DFT results

compound; symmetry; case; theory; calculated band gap [eV]; lab value
Hg6SSe2Te3; Pmm2; on the lattice of Cd6SSe2Te3; HSE06; 0.00; -
Ga2Se3; C2/m; -; HSE06; 1.97; Ga2Se3 (β, Cc): band gap 1.98 eV (300 K, indirect, optical absorption)
Mg8Hg8Cd16OSe31; Cm; -; HSEsol; 1.38; -